Computed values

formula  symmetry  method  γ_min for Γ-point modes with ω > 50 cm⁻¹  mode Grüneisen parameter γi for the highest zone-centre optical mode  pressure coefficient of the highest-frequency Raman mode [cm⁻¹ per GPa]  slope of wavenumber versus pressure for the highest mode at the Brillouin zone centre [cm⁻¹ per GPa]  frequency of the highest optical mode at q = 0 neglecting LO–TO splitting [cm-1]  bulk modulus under hydrostatic pressure [GPa]
SnHgAg2S4  #121  r²SCAN+rVV10  -0.21  1.30  7.26  7.26  341  61